Simulation summary

RbKNaCuF6 (F-43m) by PBEsol+SOC (remark: another spin order may be lower) → total spin moment 2.00 μB/formula unit
ErOBr (R-3m) by GGA-PBE (remark: 4f moments left out) → total spin moment 0.00 μB/formula unit
Tl3La3US8 (R-3m) by r2SCAN+rVV10 → total spin moment 0.00 μB/formula unit
Hf2VTe6 (C2/m) by r2SCAN+D3(BJ)-ATM (remark: other calculations of this phase find no net moment) → total spin moment 1.72 μB/formula unit